DFT results

We ran hybrid DFT (HSE06) on K3Cu3P2 in R-3m and found that its calculated band gap is 2.08 eV.
When AuScS2 in R-3m is calculated with r2SCAN+rVV10, the formation energy is -1.37 eV per atom.
We ran DFT (r2SCAN) on CsSrMn2Sb4 in P4mm and found that its lead of the best altermagnetic order over the best other is 0.0 meV per magnetic atom, its mean altermagnetic splitting is 0.073 eV, its largest altermagnetic splitting is 0.40 eV and its spin polarisation of a current along its best direction is 4 %.
We ran hybrid DFT (HSE06) on Mn4OSe3 in R3m and found that its calculated band gap is 2.15 eV.